Crystal	Symmetry	Theory	Magnetisation [T]	Spin polarisation at Fermi level [%]
Fe6Rh5Pd	#71	r2SCAN	1.84	-81
Ni9ZnSi2	#123	r2SCAN	0.21	-67
VMnRuGa	P4mm	r2SCAN	0.44	-46
Sr2MgIr2	#15	r2SCAN	0.037	-13